Computed values

ordered WOI1.5Br2.5 in P1 | r²SCAN (remark: doubtful) | hole mass (harmonic mean over directions) 0.826 m_e
RbPbMn2I8 (rubidium lead manganese iodide) in P-3 | r2SCAN+U+rVV10 | sizes of spin moments (with spin-orbit coupling, Mn) 4.44 μB | net spin moment (with spin-orbit coupling) 9.10 μB per formula unit
SrBiPtO6 (strontium bismuth platinum oxide) in P312 | r²SCAN | states at the Fermi level per eV per atom of its element (Sr 4d) 0.049 | states at the Fermi level per eV per atom of its element (Bi 6s) 0.018 | states at the Fermi level per eV per atom of its element (Bi 6p) 0.041 | states at the Fermi level per eV per atom of its element (Pt 5d) 1.28 | states at the Fermi level per eV per atom of its element (O 2p) 0.41
Si5As6O25 in P1, neutral O vacancy (V_O), O-rich | r²SCAN | defect formation energy 1.84 eV
AgMg2AlTe4 (silver magnesium aluminum telluride) in I-42m, hole self-trapping | r2SCAN+rVV10 (remark: no self-trapped carrier was found) | trapping energy 0.00 eV
R-3m CuInO2(01-12) with a Fm-3m CsH(100) overlayer | r2SCAN+rVV10 | work of separation 0.82 J/m² | shortest distance across 1.86 Å | interface dipole -2.36 eV
ordered Zr0.5Ti0.5Ni3 in Cmmm | HSE06 | lowest optical phonon at the zone centre (negative if imaginary) 118.2 cm⁻¹
orthorhombic LaGaO3 in Pnma, S substituting for O (site 2 of 2), 1 in 24 | PBEsol | calculated widest gap near the Fermi level 2.998 eV | calculated gap between filled and empty levels 2.998 eV [measured: undoped LaGaO3 (orthorhombic perovskite, Pnma): band gap = 4.4 eV]
LaSbOTe2 in P4/nmm | r2SCAN+rVV10 | states at the Fermi level per eV per atom of its element (Te 5p) 0.018
Ba3CaTe2O9 in P-3m1 | r²SCAN | volume 15.3 Å³ per atom
nickel perchlorate in R-3 | r2SCAN+rVV10 shifted to the HSE06 gap | refractive index at long wavelengths 1.65 | electronic permittivity 2.74 | refractive index at 589 nm 1.67 | birefringence at long wavelengths 0.013 | birefringence at 589 nm 0.014 | Abbe number 67
CrSbSe4 in C2/m | r2SCAN+rVV10 | sizes of spin moments (with spin-orbit coupling, Cr) 2.81 μB
monoclinic hafnium dioxide in P21/c, Ce at the Hf position (Ce_Hf) | r2SCAN with HSE06 band edges (remark: further charges may be stable) | zero phonon line (hole capture at charge -1) 3.72 eV | relaxation energy (hole capture at charge -1) 0.89 eV | mean phonon energy (hole capture at charge -1) 76 meV | lower bound on the Huang Rhys factor (hole capture at charge -1) 11.6 | emission peak if radiative (hole capture at charge -1) 2.83 eV
HfCo4Rh in F-43m | r²SCAN | absorption of a small sphere in water (400 to 700 nm) 12 μm²/μm³ | absorption of a small sphere in water (700 to 1350 nm) 3.5 μm²/μm³
BaLaCu2Ge2 (barium lanthanum copper germanide) in P4mm | PBEsol | calculated band gap 0.00 eV
F-43m AlAs(110)/I-42d ZnSnP2(110) interface, lattice match 4 | r2SCAN+rVV10 (remark: this method missed its lab check) | valence offset (film less substrate) -0.24 eV | conduction offset (film less substrate) 0.14 eV
SrVO3 (strontium vanadium oxide) in P21/m | HSE06 | calculated band gap 2.56 eV
La2CuAu3Ga4 in P-4m2 | r²SCAN | wavelength (dip in reflectance) 410 nm | reflectance (dip in reflectance) 37 %
C16H17N3O2 in P-1 | r2SCAN+rVV10 | hole mass (at 4° from a) 5.6 m_e | hole mass (at 8° from c) 28 m_e
strontium nickel molybdate in I4/m | r2SCAN+U | mean electron mass 3.00 electron masses
ordered Mg0.5Hg0.5SiAs2 in I-4 | r²SCAN (remark: signs depend on the cell's orientation) | Pockels coefficient (r63) -4.36 pm/V | Pockels coefficient (r41) -3.99 pm/V | Pockels coefficient (r51) 0.44 pm/V | Pockels coefficient (r13) 0.32 pm/V
Si26C27P in F-43m | r²SCAN | reflectance at 58.4 nm by TDDFT 44.8 % | reflectance at 30.4 nm by TDDFT 0.81 % | depth of absorption at 58.4 nm by TDDFT 9.5 nm | depth of absorption at 30.4 nm by TDDFT 48.9 nm
Cs2KTlAs2 (cesium potassium thallium arsenide) in Ibam | r2SCAN+rVV10 | field gradient Vzz (Cs) -8.17 ×10²¹ V/m² | field gradient's asymmetry (Cs) 0.36 | quadrupole coupling size (Cs) 0.678 MHz | highest NQR line (Cs) 0.143 MHz | field gradient Vzz (K) 2.38 ×10²¹ V/m² | field gradient's asymmetry (K) 0.98
YPdPt4 in F-43m | r²SCAN | wavelength (dip in reflectance) 670 nm | reflectance (dip in reflectance) 57 %
half-Heusler ZrNiGe in F-43m, +3% biaxial strain in the (001) plane, other dimensions held | PBEsol | lowest optical phonon at the zone centre (negative if imaginary) 187.1 cm⁻¹
ZnRhF5 (zinc rhodium fluoride) in C2/c, Rh-on-Zn antisite (Rh_Zn) | r2SCAN with HSE06 band edges (remark: further charges may be stable) | zero phonon line (hole capture at charge 0) 1.78 eV | relaxation energy (hole capture at charge 0) 0.85 eV | mean phonon energy (hole capture at charge 0) 37 meV | classical barrier to nonradiative capture (hole capture at charge 0) 0.26 eV | emission peak if radiative (hole capture at charge 0) 0.94 eV | emission width at 300 K (hole capture at charge 0) 0.53 eV
ordered Al0.25Ga0.75SBr in Cm | LDA | mean electron mass 0.29 electron masses
Y2Si9B36C(20-1) slab in Cm, outermost layer half a layer of Y, subsurface Si | r²SCAN | work function 3.98 eV
Ca3Ce2NpN6 (calcium cerium neptunium nitride) in C2/m | r²SCAN | mean electron mass 10.00 electron masses
In2SnO5 (indium tin oxide) in Cmcm, Fe at the Sn position (Fe_Sn) | HSE06 (remark: further charges may be stable) | transition level above valence band (+1/0) 0.48 eV | transition level below conduction band (+1/0) 2.44 eV | transition level above valence band (0/-1) 1.49 eV | transition level below conduction band (0/-1) 1.43 eV
TiIrCo4 intermetallic in F-43m, Nb at the Ti position (Nb_Ti), 25% Nb | optB88-vdW | density of states within about 0.4 eV of the Fermi level 1.333 states/eV per atom | spin polarisation near the Fermi level -48.35 % | net spin moment of the cell 22.03 μB | largest spin moment on one atom 1.381 μB
C8H8ClNO in Cc | r2SCAN+rVV10 | electrons per atom (filled shells, C 2p) 2.7 | band centre from the valence band top (filled shells, C 2p) -4.90 eV | electrons per atom (filled shells, H 1s) 0.7 | band centre from the valence band top (filled shells, H 1s) -6.00 eV | electrons per atom (filled shells, O 2p) 4.7 | band centre from the valence band top (filled shells, O 2p) -3.66 eV